Simulation summary

Compound; Space group; Functional; Cell parameter a [Å]; Lattice parameter c [Å]; Mass density [g cm⁻³]; Average nearest-neighbor distance ⟨dNN⟩ [Å]; Shortest interatomic distance d_min [Å]
TiNi4; I4/m; r²SCAN; 5.639; 3.550; 8.315; 2.453; 2.434